First-principles data

formula; symmetry; functional; result
gamma-AlTi; -; GGA-PBE; spin moment of Ti 0.00 μB
TiFe; Pm-3m; OFR2; "spin moment of Ti 0.00 μB; spin moment of Fe 0.00 μB"